First-principles data

At the r2SCAN+rVV10 level, LaLuN₆W₂ (Pc) shows a conventional cell volume of 245.2 Å³ and a number of formula units Z of 2.